Simulation summary

| compound | symmetry | method | result |
|---|---|---|---|
| Mn2AuS4 | Fd-3m, #227 | r2SCAN | Im ε_inter at ħω = 0.5 eV 42; Im ε_inter at ħω = 0.75 eV 24; Im ε_inter at ħω = 1 eV 19; Im ε_inter at ħω = 1.25 eV 14; Im ε_inter at ħω = 1.5 eV 11; Im ε_inter at ħω = 2 eV 8.7 |
| Ta3W3B4 | Amm2, #38 | r2SCAN | Im ε_inter at ħω = 0.5 eV 49; Im ε_inter at ħω = 0.75 eV 48; Im ε_inter at ħω = 1 eV 40; Im ε_inter at ħω = 1.25 eV 34; Im ε_inter at ħω = 1.5 eV 27; Im ε_inter at ħω = 2 eV 23 |
| Ca2IrBiN | P4/mmm, #123 | r2SCAN | Im ε_inter at ħω = 0.5 eV 39; Im ε_inter at ħω = 0.75 eV 29; Im ε_inter at ħω = 1 eV 15; Im ε_inter at ħω = 1.25 eV 7.1; Im ε_inter at ħω = 1.5 eV 6.2; Im ε_inter at ħω = 2 eV 6.1 |
| Ta8VGa2 | C2/m | r2SCAN | Im ε_inter at ħω = 3 eV 17; Im ε_inter at ħω = 5 eV 14 |
| Y6SnTe3Se2 | C2/m | r2SCAN+rVV10 | Im ε_inter at ħω = 3 eV 5.9; Im ε_inter at ħω = 5 eV 8.4 |
| Er4YAl15 | R-3m | r2SCAN | Im ε_inter at ħω = 3 eV 21; Im ε_inter at ħω = 5 eV 7.6 |
| Ca2Pt4InGe3 | P-4m2, #115 | r2SCAN | Im ε_inter at ħω = 3 eV 5.9; Im ε_inter at ħω = 5 eV 6.5 |
| TiCr2Mn | F-43m, #216 | r2SCAN | Im ε_inter at ħω = 0.5 eV 68; Im ε_inter at ħω = 0.75 eV 38; Im ε_inter at ħω = 1 eV 36; Im ε_inter at ħω = 1.25 eV 40; Im ε_inter at ħω = 1.5 eV 29; Im ε_inter at ħω = 2 eV 23 |
| Ti3Rh2Cu | Cmmm, #65 | r2SCAN | Im ε_inter at ħω = 0.5 eV 69; Im ε_inter at ħω = 0.75 eV 65; Im ε_inter at ħω = 1 eV 48; Im ε_inter at ħω = 1.25 eV 36; Im ε_inter at ħω = 1.5 eV 21; Im ε_inter at ħω = 2 eV 11 |
| TiNb5C5 | C2/m, #12 | r2SCAN | Im ε_inter at ħω = 0.5 eV 54; Im ε_inter at ħω = 0.75 eV 40; Im ε_inter at ħω = 1 eV 33; Im ε_inter at ħω = 1.25 eV 29; Im ε_inter at ħω = 1.5 eV 22; Im ε_inter at ħω = 2 eV 22 |
| Ca2Rh3GaSi4 | P-4m2, #115 | r2SCAN | Im ε_inter at ħω = 0.5 eV 85; Im ε_inter at ħω = 0.75 eV 51; Im ε_inter at ħω = 1 eV 39; Im ε_inter at ħω = 1.25 eV 25; Im ε_inter at ħω = 1.5 eV 18; Im ε_inter at ħω = 2 eV 9.6 |
| Hf4SiC2Sb | P-6m2, #187 | r2SCAN | Im ε_inter at ħω = 0.5 eV 59; Im ε_inter at ħω = 0.75 eV 35; Im ε_inter at ħω = 1 eV 25; Im ε_inter at ħω = 1.25 eV 22; Im ε_inter at ħω = 1.5 eV 21; Im ε_inter at ħω = 2 eV 17 |
| YSnSi | Cmcm | r2SCAN | Im ε_inter at ħω = 0.5 eV 44; Im ε_inter at ħω = 0.75 eV 30; Im ε_inter at ħω = 1 eV 22; Im ε_inter at ħω = 1.25 eV 21; Im ε_inter at ħω = 1.5 eV 19; Im ε_inter at ħω = 2 eV 17 |
| La2Pd4Ge3Si | P-4m2, #115 | r2SCAN | Im ε_inter at ħω = 3 eV 6.9; Im ε_inter at ħω = 5 eV 7.5 |
| BaNi2P3 | Cmcm, #63 | r2SCAN | Im ε_inter at ħω = 3 eV 6.0; Im ε_inter at ħω = 5 eV 6.5 |
| SrCu4Ge2 | Cmmm, #65 | r2SCAN | Im ε_inter at ħω = 0.5 eV 25; Im ε_inter at ħω = 0.75 eV 20; Im ε_inter at ħω = 1 eV 13; Im ε_inter at ħω = 1.25 eV 18; Im ε_inter at ħω = 1.5 eV 15; Im ε_inter at ħω = 2 eV 12 |